Simulation summary

* NiLu in Pnma, orthorhombic: optB88-vdW unit-cell volume 148.1 Å³, number of formula units Z 4
* ZrLa₃N₄ in P6₃/mmc, hexagonal: DFT (r2SCAN) unit-cell volume 260.6 Å³, number of atoms in the cell 16
* antiperovskite Sc₃BPb: optB88-vdW unit-cell volume 102.1 Å³, number of formula units Z 1
* Pt4CuAl3 in P2/m: vdW-DF-cx unit-cell volume 114.0 Å³, number of atoms in the cell 8
* CuPt-ordered GaInSb₂: PET-MAD-S 1.6+D3(BJ) (machine-learned potential) unit-cell volume (hexagonal axes) 377.3 Å³, number of formula units Z 3, volume per atom 31.45 Å³
* Hf3Zr3Mo4N6S8Br4F2 in P1: DFT (r2SCAN) unit-cell volume (30 atoms) 582.9 Å³
* AgLi₃ in Fm-3m, cubic: WC unit-cell volume (16 atoms) 258.7 Å³
* V3Cu5 in Amm2: PET-OMat-S (machine-learned potential) unit-cell volume (Z = 2) 200.4 Å³